Simulation summary

Cs₂AgPdO₄ [Amm2]
functional: r2SCAN
mean Bader charge (Cs): 0.87 e
mean Bader charge (Ag): 1.10 e
mean Bader charge (Pd): 1.01 e
mean Bader charge (O): -0.96 e

Cs₂NaWCl₆ [Fm3̄m]
functional: r2SCAN+U+rVV10
mean Bader charge (Cs): 0.88 e
mean Bader charge (Na): 0.89 e
mean Bader charge (W): 1.82 e
mean Bader charge (Cl): -0.74 e

ScAu8Ga2 [C2/m]
functional: r2SCAN
mean Bader charge (Sc): 1.73 e
mean Bader charge (Au): -0.40 e
mean Bader charge (Ga): 0.76 e

TlCdO(PO₄) [C2/c]
functional: r2SCAN
mean Bader charge (Tl): 1.74 e
mean Bader charge (Cd): 1.42 e
mean Bader charge (P): 3.84 e
mean Bader charge (O): -1.40 e

Rb₂U₂NpS₆ [C2/m]
functional: r2SCAN+rVV10
mean Bader charge (Rb): 0.82 e
mean Bader charge (U): 2.02 e
mean Bader charge (Np): 1.90 e
mean Bader charge (S): -1.26 e

NaCe₄N₅ [C2/m]
functional: r2SCAN
mean Bader charge (Na): 0.82 e
mean Bader charge (Ce): 1.91 e
mean Bader charge (N): -1.69 e

Rh3SbTe [Pmc21]
functional: r2SCAN
mean Bader charge (Rh): -0.31 e
mean Bader charge (Sb): 0.64 e
mean Bader charge (Te): 0.29 e

Sc3BiPO [P21/m]
functional: r2SCAN
mean Bader charge (Sc): 1.69 e
mean Bader charge (Bi): -1.69 e
mean Bader charge (P): -2.00 e
mean Bader charge (O): -1.39 e

magnesium stannide [Pnma]
functional: r2SCAN
mean Bader charge (Mg): 1.49 e
mean Bader charge (Sn): -2.98 e

BiSnSbO₆ [P312]
functional: r2SCAN
mean Bader charge (Bi): 2.11 e
mean Bader charge (Sn): 2.56 e
mean Bader charge (Sb): 3.04 e
mean Bader charge (O): -1.29 e

PdV4S8 [I-4m2]
functional: r2SCAN
mean Bader charge (Pd): 0.39 e
mean Bader charge (V): 1.55 e
mean Bader charge (S): -0.82 e

Zr₂TiNi [P4mm]
functional: r2SCAN
mean Bader charge (Zr): 0.34 e
mean Bader charge (Ti): 0.78 e
mean Bader charge (Ni): -1.46 e

KCu₄MgV₃O₁₃ [P2₁/m]
functional: r2SCAN+U
mean Bader charge (K): 0.88 e
mean Bader charge (Cu): 1.26 e
mean Bader charge (Mg): 1.77 e
mean Bader charge (V): 2.28 e
mean Bader charge (O): -1.12 e

Na3Pa2ZrTe6 [C2/m]
functional: r2SCAN+rVV10
mean Bader charge (Na): 0.85 e
mean Bader charge (Pa): 1.73 e
mean Bader charge (Zr): 1.51 e
mean Bader charge (Te): -1.25 e

Ba2Sr3Nb10O30 [P1]
functional: r2SCAN
mean Bader charge (Ba): 1.66 e
mean Bader charge (Sr): 1.66 e
mean Bader charge (Nb): 2.89 e
mean Bader charge (O): -1.24 e

LaPtIn₃ [I4mm]
functional: r2SCAN
mean Bader charge (La): 1.59 e
mean Bader charge (Pt): -1.50 e
mean Bader charge (In): -0.03 e